Computed values

With PBEsol, we obtain for boron sulfide (space group Cmc2$_1$) (uniaxially strained by -0.5% along [100]) a lowest q = 0 optical phonon frequency ν$_{opt}$ (minus sign if imaginary) of 155.3 1/cm, a ⟨ε$_∞$⟩ of 7.572 and a directionally averaged long-wavelength refractive index of 2.752.
Calculations on SrCaHgF$_6$ (space group Imm2) with r²SCAN yield a lowest q = 0 optical phonon frequency ν$_{opt}$ (minus sign if imaginary) of 83.56 1/cm, a ⟨ε$_∞$⟩ of 2.510 and a directionally averaged long-wavelength refractive index of 1.584.
With PET-OMat-S (machine-learned potential), we obtain for Ga$_4$AlAs$_2$P$_3$ (space group Imm2) a lowest q = 0 optical phonon frequency ν$_{opt}$ (minus sign if imaginary) of 66.57 1/cm, a mean phonon thermal conductivity κ$_{ph}$ at a temperature of 300 K of 30.06 W/m·K and an average lattice thermal conductivity of the isotopically pure crystal at 300 K of 30.82 W/m·K.
Calculations on SrPd$_2$Ga$_3$ (space group P6/mmm) with PBEsol yield a lowest q = 0 optical phonon frequency ν$_{opt}$ (minus sign if imaginary) of 77.72 1/cm, a phonon-limited basal-plane resistivity at 300 K of 28.04 μΩ·cm, a ρ$_c$ (phonon-limited, 300 K) of 23.53 μΩ·cm, a dimensionless electron–phonon coupling λ$_{el}$-ph of 0.742 and an electronic mean free path at T = 300 K of 4.784 nm.